Ti$_{3}$TaGa$_{2}$N$_{2}$ (P3m1) by DFT-LDA (remark: doubtful: it includes the strain energy of another functional's geometry) -> ΔH$_{f}$ -1.31 eV atom⁻¹
ordered CSi$_{1.5}$Ge$_{2.5}$ (R3m) by AM05 (remark: doubtful: it includes the strain energy of another functional's geometry) -> ΔH$_{f}$ 0.48 eV atom⁻¹
LiMg2AlO4 (I-42m) by RPA@r²SCAN -> ΔH$_{f}$ -2.96 eV atom⁻¹
La$_{4}$Pd$_{12}$Zn (Im$\bar{3}$m) by r²SCAN -> ΔH$_{f}$ -0.84 eV atom⁻¹
NbW$_{2}$Mo$_{2}$S$_{10}$ (Cm), 2D form, 1 layer by r²SCAN (remark: doubtful: it includes the strain energy of another functional's geometry) -> ΔH$_{f}$ -1.00 eV atom⁻¹
NiSn$_{2}$Te$_{3}$ (P6$_{3}$/mmc) by r²SCAN+rVV10 -> ΔH$_{f}$ -0.23 eV atom⁻¹
In$_{3}$Se$_{2}$ (R$\bar{3}$m) by r²SCAN+rVV10 -> ΔH$_{f}$ -0.39 eV atom⁻¹
LaRh$_{4}$B$_{4}$ (P4$_{2}$/n) by r²SCAN -> ΔH$_{f}$ -0.65 eV atom⁻¹
Cd$_{2}$SiS$_{4}$ (I$\bar{4}$2m) by r²SCAN+rVV10 -> ΔH$_{f}$ -0.79 eV atom⁻¹
alpha-SnF$_{2}$ (C2/c) by r²SCAN -> ΔH$_{f}$ -2.40 eV atom⁻¹; vs lab value: formation enthalpy -648.5 kJ/mol (298.15 K)
ScMgPt (Cmcm) by r²SCAN -> ΔH$_{f}$ -0.94 eV atom⁻¹
Ba2AgGa7 (P-4m2) by r²SCAN -> ΔH$_{f}$ -0.46 eV atom⁻¹
ordered Hg$_{0.75}$Zn$_{0.25}$Te (R3m) by r²SCAN -> ΔH$_{f}$ -0.27 eV atom⁻¹
BaAg$_{8}$As$_{4}$ (I4/m) by r²SCAN -> ΔH$_{f}$ -0.15 eV atom⁻¹
post-perovskite CaPtO$_{3}$ by vdW-DF2 -> ΔH$_{f}$ -1.90 eV atom⁻¹
Mg$_{2}$InTaO$_{6}$ (R3) by r²SCAN -> ΔH$_{f}$ -2.77 eV atom⁻¹